Formula & Symmetry & System & Method & Remark & Formation energy with the Fermi level at midgap [eV] \\
\hline
α-quartz GeO$_{2}$ & P3$_{1}$21 & Ga$_\text{Ge}$, under the most favorable growth conditions for the defect & r2SCAN with HSE06 band edges & - & 1.64 \\
SnBaS$_{3}$ & Pnma & V$_\text{Sn}$, under the most favorable growth conditions for the defect & r2SCAN+rVV10 with HSE06 band edges & - & 1.59 \\
C$_{12}$H$_{6}$Li$_{2}$O$_{4}$ & P2$_{1}$/c & F$_\text{O}$, defect on 4e at 0.1, 0.67, 0.57, at the chemical potentials of the phases the host would decompose to & r2SCAN+rVV10 with HSE06 band edges & further charges may be stable & 2.29 \\
MoN$_{2}$ & P6$_{3}$/mmc & V$_\text{Mo}$, in equilibrium with the host's decomposition products & r2SCAN with HSE06 band edges & further charges may be stable & 5.09 \\
Cd4ZnTe5 & R3m & Cd on Zn's site, in the growth that favours it most & r2SCAN+rVV10 with HSE06 band edges & Its formation energy is below zero at every Fermi level, so either the crystal takes up this defect in bulk, or a competing phase that would limit it isn't listed & -0.20 \\
Ge$_{2}$ON$_{2}$ & Cmc2$_{1}$ & C$_\text{O}$, in equilibrium with the host's decomposition products & r2SCAN with HSE06 band edges & further charges may be stable & 3.44 \\
Ta$_{2}$Sb$_{2}$S$_{7}$ & Imm2 & V$_\text{Ta}$, Wyckoff position 2a at (0, 0, 0), chemical potentials most favourable to the defect & r2SCAN+rVV10 with HSE06 band edges & further charges may be stable & 1.33 \\
FePS & P2$_{1}$/c & As$_\text{S}$, under the most favorable growth conditions for the defect & r2SCAN with HSE06 band edges & further charges may be stable & 0.97 \\
AgCu2PS4 & Pmn21 & Nd on Ag's site, in the growth that favours it most & r2SCAN with HSE06 band edges & further charges may be stable & 3.04 \\
AgSnO(PO4) & C2/c & Cr on Sn's site, in equilibrium with the phases into which the crystal would decompose & r2SCAN with HSE06 band edges & further charges may be stable & 0.39 \\
Zn$_{2}$Cu$_{2}$Ca$_{3}$As$_{4}$ & P$\bar{3}$m1 & La$_\text{Ca}$, Wyckoff position 1a at (0, 0, 0), chemical potentials most favourable to the defect & r2SCAN with HSE06 band edges & - & 0.90 \\
Ca5MgTe6 & C2/m & interstitial H, in the growth that favours it most & r2SCAN+rVV10 with HSE06 band edges & - & 2.00 \\
Ga$_{2}$ZnO$_{4}$ & Imma & Si$_\text{Ga}$, 4e (0, 0.25, 0.63), under optimal growth conditions for forming this defect & r2SCAN with HSE06 band edges & - & -0.29 \\
Ga$_{2}$Mg$_{2}$SeS$_{4}$ & P$\bar{3}$m1 & Si$_\text{Ga}$, under the most favorable growth conditions for the defect & r2SCAN+rVV10 with HSE06 band edges & further charges may be stable & 1.28 \\
CaGaO$_{4}$B & Ccc2 & V$_\text{O}$, 8d site (0.15, 0.37, 0.73), growth conditions most favorable to the defect & r2SCAN with HSE06 band edges & further charges may be stable & 1.13 \\
SnS$_{2}$ & Fd$\bar{3}$m & O$_\text{S}$, under the most favorable growth conditions for the defect & r2SCAN with HSE06 band edges & - & 0.69 \\